At the r²SCAN level, Fe3Co2NiSi2 in P4_2/mcm, tetragonal shows a B0 of 217 GPa. According to r2SCAN+rVV10, Pm-3m HoTl(110) on Pnma SrV2O6(101) (remark: this method failed a lab check: work of separation) has a separation work of 2.35 J/m2. According to BEEF-vdW, InBPAs in R3m, rhombohedral has a DOS near EF (about ±0.2 eV) of 0.312 states/eV per atom and a mean magnitude of the group velocity on the Fermi surface of 6.298 10⁵ m/s. At the r2SCAN+U level, Mg30CoCrO32 in P4/mmm, tetragonal shows an energy offset ΔE to the next same-spin valence band of 0.00 eV and an energy separation between the spin-up and spin-down valence-band maxima of 0.78 eV. According to r2SCAN+U, Mg3Ni3MnO8 in R-3m has a dNN(Mn–O) of 1.91 Å, a dNN(Mg–O) of 2.08 Å and a dNN(Ni–O) of 2.10 Å. At the r2SCAN+rVV10 with HSE06 band edges level, a Se monovacancy in AgCu2TaSe4 in P-42m, tetragonal shows a zero-phonon energy for hole capture at a centre of charge -1 of 1.88 eV, a reorganization energy for hole capture by the q = -1 defect of 0.30 eV, an average phonon energy for hole capture in charge state -1 of 15 meV, a classical activation energy for non-radiative capture of a hole by the defect with charge -1 of 2.08 eV, a PL peak position for radiative hole capture by the -1 charge state of 1.58 eV and a FWHM at 300 K of the luminescence from hole capture by a centre of charge -1 of 0.30 eV. According to r2SCAN+SOC, electrons in BaAs2O6 in P-31m, trigonal has a maximum power factor per unit relaxation time (PF/τ) at 300 K of 2.9 ×10¹⁰ W/(m K² s), a maximum power factor per unit relaxation time (PF/τ) at 600 K of 7.8 ×10¹⁰ W/(m K² s) and a maximum power factor per unit relaxation time (PF/τ) at 900 K of 14 ×10¹⁰ W/(m K² s). At the r2SCAN+U shifted to the HSE06 gap level, Ca2AlMoO6 in P2_1/c, monoclinic shows a calculated absorption onset relative to the band gap of 0.19 eV, a direct absorption onset at α = 10 μm⁻¹ of 1.96 eV, an absorption coefficient at 589 nm from direct transitions of 23 per μm and an ideal solar cell efficiency for a 0.5 μm thick absorber with direct absorption only of 17.6 %.